- Rb2AuCuTe2 [C2/m]: r2SCAN meta-GGA unit cell volume 471.3 Å³, number of formula units Z 2
- TmNi2Ge2 [I4/mmm]: r2SCAN meta-GGA unit cell volume 155.1 Å³, number of atoms in the cell 10
- Pb2SeTe [P4/mmm]: DFT (PBEsol) unit cell volume 124.1 Å³, number of formula units Z 1
- molybdic oxide [Cmcm]: optB88-vdW unit cell volume (16 atoms) 204.7 Å³, volume per atom 12.79 Å³
- Sr6Ca2N4Se [R3m]: r2SCAN meta-GGA unit cell volume (hexagonal axes) 1044 Å³, number of atoms in the cell 39, volume per atom 26.76 Å³
- indium(III) phosphide: DFT-LDA unit cell volume 199.2 Å³, number of formula units Z 4, volume per atom 24.90 Å³
- In4Te2SeS [P3m1]: vdW-DF-C09 unit cell volume 252.2 Å³, number of formula units Z 1, volume per atom 31.52 Å³
- Hf3Ni2Ge3 [Cmcm]: r2SCAN+rVV10 unit cell volume (Z = 4) 503.4 Å³, volume per atom 15.73 Å³
- Zr2PCl2 [R-3m]: optB86b-vdW unit cell volume (hexagonal axes, Z = 3) 309.3 Å³, volume per atom 20.62 Å³
- Na2In2SeTe3 [C2]: r2SCAN meta-GGA unit cell volume 578.4 Å³, number of atoms in the cell 16
- Ru3As7P5 [P1]: r2SCAN meta-GGA unit cell volume 264.2 Å³, number of atoms in the cell 15
- Ag2CdGeS4 [I-42m]: DFT (PBEsol) unit cell volume 356.6 Å³, number of atoms in the cell 16
- SrCaPt2O6 [C2/m]: DFT (PBEsol) unit cell volume (40 atoms) 471.2 Å³, volume per atom 11.78 Å³
- Hf2Ni2GaBi [I-42d]: r2SCAN meta-GGA unit cell volume (Z = 4) 438.5 Å³, volume per atom 18.27 Å³
- Mg2ZnHgS4 [P-42m]: r2SCAN meta-GGA unit cell volume 180.9 Å³, number of formula units Z 1, volume per atom 22.61 Å³
- UBi2O6 [P-3m1]: r2SCAN meta-GGA unit cell volume (9 atoms) 125.0 Å³, volume per atom 13.89 Å³
- Sr3MnN3 [P63/m]: PET-OMat-S (machine-learned potential) unit cell volume 273.5 Å³, number of atoms in the cell 14
- CsKGe2H6 [Pm]: r2SCAN meta-GGA unit cell volume 195.8 Å³, number of atoms in the cell 10
- wurtzite aluminium antimonide: PBE+D3(BJ) unit cell volume 116.6 Å³, number of atoms in the cell 4
- PdNi5Te6Se2 [R3m]: DFT (PBEsol) unit cell volume (hexagonal axes, 42 atoms) 862.4 Å³
- Sr2ZrHfO6 [P4mm]: SevenNet-l3i5 (machine-learned potential) unit cell volume (10 atoms) 145.5 Å³
- Sc2Mg2Cu3 [R-3m]: r2SCAN meta-GGA unit cell volume (hexagonal axes) 371.9 Å³, number of atoms in the cell 21
- TaMnNi6 [P4/mmm]: r2SCAN meta-GGA unit cell volume 92.80 Å³, number of formula units Z 1
- Mn3Cr3Sb2O16 [Cm]: r2SCAN+U unit cell volume 530.9 Å³, number of formula units Z 2, volume per atom 11.06 Å³